Simulation summary

crystal	symmetry	theory	result
Zn2InVO6	C2/c, #15	DFT (r2SCAN)	m_e*[010] 1.3 mₑ; m_e* at 10° from a 1.4 mₑ; effective electron mass at 10° to the ab-plane normal 2.9 mₑ
MgMnO(PO4)	Cc	r2SCAN+U	effective electron mass at 9° to the ab-plane normal 1.5 mₑ; m_e* at 9° from a 2.0 mₑ